DFT results

r²SCAN predicts that Y3RhSi3 (space group Pnma) has a field gradient Vzz (Rh) of 1.71 ×10²¹ V/m² and a field gradient's asymmetry (Rh) of 0.92.
r2SCAN+U predicts that CsRb2PuI8 (space group P2/m) has a field gradient Vzz (Cs) of -3.28 ×10²¹ V/m², a field gradient's asymmetry (Cs) of 0.31, a quadrupole coupling size (Cs) of 0.272 MHz, a highest NQR line (Cs) of 0.058 MHz, a field gradient Vzz (Rb) of -1.15 ×10²¹ V/m² and a field gradient's asymmetry (Rb) of 0.97.
r²SCAN gives Zr4As3 (space group I-43d) a field gradient Vzz (Zr) of 1.97 ×10²¹ V/m², a field gradient's asymmetry (Zr) of 0.00, a quadrupole coupling size (Zr) of 8.40 MHz, a highest NQR line (Zr) of 2.52 MHz, a field gradient Vzz (As) of 8.10 ×10²¹ V/m² and a field gradient's asymmetry (As) of 0.00.
r2SCAN+U gives MoSi2O6 (space group C2/c) a field gradient Vzz (Mo) of -14.7 ×10²¹ V/m², a field gradient's asymmetry (Mo) of 0.19, a quadrupole coupling size (Mo) of 7.82 MHz, a highest NQR line (Mo) of 2.33 MHz, a field gradient Vzz (Si) of 2.79 ×10²¹ V/m² and a field gradient's asymmetry (Si) of 0.37.
r²SCAN predicts that ordered ScIn0.2Al0.8 (space group P4/mmm) has a field gradient Vzz (In) of -1.39 ×10²¹ V/m², a field gradient's asymmetry (In) of 0.00, a quadrupole coupling size (In) of 25.9 MHz and a highest NQR line (In) of 4.32 MHz.
r2SCAN+rVV10 predicts that La3RuBi (space group Pnma) has a field gradient Vzz (Ru) of 11.7 ×10²¹ V/m², a field gradient's asymmetry (Ru) of 0.66, a quadrupole coupling size (Ru) of 130 MHz, a highest NQR line (Ru) of 36.3 MHz, a field gradient Vzz (Bi) of 3.76 ×10²¹ V/m² and a field gradient's asymmetry (Bi) of 0.75.
r²SCAN predicts that La5Co2Zn (space group I4/mcm) has a field gradient Vzz (Co) of 3.46 ×10²¹ V/m², a field gradient's asymmetry (Co) of 0.15, a quadrupole coupling size (Co) of 35.2 MHz and a highest NQR line (Co) of 7.52 MHz.
r²SCAN gives Y2AuS (space group Cmcm) a field gradient Vzz (S) of -1.92 ×10²¹ V/m², a field gradient's asymmetry (S) of 0.58, a quadrupole coupling size (S) of 3.22 MHz and a highest NQR line (S) of 1.70 MHz.